Calculated properties

formula; space group; system; method; result; observed
AlLiO4Rb4; I222, #23; -; DFT-HSE06; calculated smallest valence-to-conduction band separation at the same k-point 4.63 eV; -
BaCFLiO3; P-6, #174; -; DFT-r2SCAN; net magnetization 0.00 μ_B/atom; -
rock-salt calcium monoselenide; -; -; DFT-HSE06; calculated minimum direct band gap 4.005 eV; smallest direct gap 4.9 eV (NaCl type, single crystal, 2 K, direct gap at X point)
Nb2AlC MAX phase; P63/mmc; +3.6% uniaxial strain along [0001], other dimensions held; DFT-PBEsol; "average nearest-neighbor distance 2.370 angstrom; min. C–1NN distance 2.181 angstrom; maximum first-shell C–neighbour separation r_max 2.181 angstrom"; -